With r²SCAN+D4, we obtain for BPH2F6 (P2_1/m) a cell volume of 230.0 Å³ and a number of formula units Z of 2.

Calculations on RhMn3N (Amm2) with r2SCAN yield a cell volume (20 atoms) of 244.6 Å³.

Calculations on alpha-cesium tin iodide with PET-OMat-S (machine-learned potential) yield a cell volume of 249.8 Å³, a number of atoms in the cell of 5 and a volume per atom of 49.96 Å³.

Calculations on TaNb (Cmmm) with RPBE yield a cell volume of 74.14 Å³ and a number of formula units Z of 2.

Calculations on CaSrBa2S4 (Cmmm) with r2SCAN yield a cell volume of 473.3 Å³ and a number of formula units Z of 2.

Calculations on NiSn3N (Cmcm) with r2SCAN yield a cell volume of 346.0 Å³, a number of formula units Z of 4 and a volume per atom of 17.30 Å³.

With PBEsol, we obtain for Cd5STe4 (Cm) a cell volume of 637.8 Å³, a number of atoms in the cell of 20 and a volume per atom of 31.89 Å³.

Calculations on CdSb2O6 (P312) with r2SCAN yield a cell volume (36 atoms) of 451.8 Å³ and a volume per atom of 12.55 Å³.

With AM05, we obtain for Cu2ScLaO4 (P-3m1) a cell volume (8 atoms) of 123.8 Å³ and a volume per atom of 15.48 Å³.

Calculations on C15 Ru2Np with r2SCAN (remark: doubtful) yield a cell volume (Z = 8) of 423.3 Å³.

With PBEsol, we obtain for MgZnO2 (Pmc21) a cell volume of 94.85 Å³ and a number of formula units Z of 2.

Calculations on monoclinic CaSi2O5 with rigid-ion Morse (force field) yield a cell volume (32 atoms) of 336.4 Å³.

Calculations on Pt2Ir (P-3m1) with PBEsol yield a cell volume (Z = 1) of 44.10 Å³.

With HSEsol, we obtain for Pt3Ir6ZrHf2 (C2/m) a cell volume (24 atoms) of 362.2 Å³.

Calculations on InNi2La2 (Pbam) with r²SCAN+rVV10 yield a cell volume of 449.4 Å³, a number of atoms in the cell of 20 and a volume per atom of 22.47 Å³.

With PBEsol, we obtain for marcasite chromium diantimonide (remark: not the ground state; doubtful: it relaxed to a cell whose proportions differ from the given one's by over 8%) a cell volume of 128.0 Å³ and a number of formula units Z of 2.